monoclinic aluminium telluride (space group Cc) by DFT-r2SCAN => cell volume (20 atoms) 650.6 Å³
monoclinic MgZr4O9 (space group C2/m) by DFT-r2SCAN => cell volume V 660.8 Å³, number of formula units Z 4, volume per atom 11.80 Å³
Sc2MoAl3 (space group R-3m) by DFT-r2SCAN => cell volume (hexagonal axes, Z = 3) 325.6 Å³, volume per atom 18.09 Å³
orthorhombic Sr2Mg5Ga3 (space group Cmc21) by DFT-r2SCAN => unit-cell volume 982.0 Å³, number of formula units Z 4, volume per atom 24.55 Å³
orthorhombic Zr2TiNi2 (space group Immm) by DFT-r2SCAN => cell volume V 167.8 Å³, number of atoms in the cell 10, volume per atom 16.78 Å³
tetragonal ZnAl2SnSb4 (space group I-42m) by DFT-HSE06 => volume of the conventional unit cell 487.8 Å³, number of atoms in the cell 16
hexagonal Cd2HgS3 (space group P63mc) by DFT (LDA) => unit cell volume (12 atoms) 294.5 Å³, volume per atom 24.54 Å³
B2 cobalt aluminide (space group Pm-3m) by DFT-r2SCAN => unit-cell volume (2 atoms) 22.46 Å³, volume per atom 11.23 Å³